AlIn3N4 in P3m1, #156 by DFT-PBEsol => unit cell volume 113.7 Å³, number of formula units Z 1, volume per atom 14.21 Å³
HfZnO3 in Pnma, #62 by optB88-vdW => volume of the unit cell 230.6 Å³, number of atoms in the cell 20
TaN in P6_3/mmc, #194 by DFT-r2SCAN => volume of the conventional unit cell (8 atoms) 85.12 Å³
YSi3 in Pm-3m, #221 by DFT (LDA) => cell volume V 67.20 Å³, number of formula units Z 1, volume per atom 16.80 Å³
CdNbI4 in C2/m, #12 by vdW-DF2 (remark: doubtful: the cells may be in different spin or electronic states, so their differences needn't come from the stated change) => unit cell volume 480.8 Å³, number of formula units Z 2
Ta3KRb2O9 in P3m1, #156 by DFT-r2SCAN => unit-cell volume (15 atoms) 196.0 Å³
CuLaS2 in P2_1/c, #14 by DFT-r2SCAN => cell volume (Z = 4) 332.0 Å³
CaAs in P-62m, #189 by PET-MAD-S 1.6 (machine-learned potential) => conventional cell volume 317.5 Å³, number of formula units Z 6
AlIn2Se2S2 in C2/m by DFT (LDA) => volume of the conventional unit cell (Z = 2) 295.1 Å³
GaBa2O3 in P2_1, #4 by DFT-r2SCAN => conventional cell volume (Z = 4) 478.6 Å³, volume per atom 19.94 Å³
L10 CuAu by optB88-vdW => conventional cell volume 30.27 Å³, number of atoms in the cell 2
V2O in P-3m1, #164 by DFT-PBEsol => volume of the unit cell (3 atoms) 30.73 Å³
K3TeO3F3 in R3, #146 by DFT-r2SCAN => cell volume (hexagonal axes) 512.0 Å³, number of atoms in the cell 30
RuAlO3 in Pm-3m, #221 by MACE-MPA-0 (machine-learned potential) (remark: not the ground state) => unit cell volume 48.97 Å³, number of formula units Z 1, volume per atom 9.794 Å³
Sc35BaAs25S10 in Pmm2, #25 by DFT-r2SCAN => unit cell volume (Z = 1) 1438 Å³
Cd3MgSeTe3 in P3m1, #156 by PET-OMAD-S+D3(BJ) (machine-learned potential) => unit-cell volume 250.1 Å³, number of atoms in the cell 8, volume per atom 31.26 Å³